Crystal; Symmetry; Method; Cohesive energy per atom with spin-orbit coupling (SOC) [eV/atom]
RbCrOsO6; #149; r²SCAN; 4.82
Ca2ZnIrO6; C2/m; r²SCAN; 4.91
Li5OsO6; #12; r²SCAN; 4.59
NaOsH2Cl8; #12; r²SCAN+rVV10; 2.94